With PBEsol, we obtain for Na2TiCrTe4 [P2/m] a unit-cell volume of 206.5 Å³, a number of atoms in the cell of 8 and a volume per atom of 25.81 Å³.

With r²SCAN, we obtain for Ca2Cu2Si [C2/c] a unit-cell volume of 388.8 Å³ and a number of formula units Z of 4.